{"formula": "Cu2CoSe3", "sg": "I4/mmm", "xc": "r2SCAN+rVV10", "net moment [μB/atom]": 0.28}
{"formula": "Mg2TiCl6", "sg": "Pnnm", "xc": "r2SCAN+U+rVV10", "density [g/cm³]": 2.63, "energy above competing phases [meV/atom]": 18}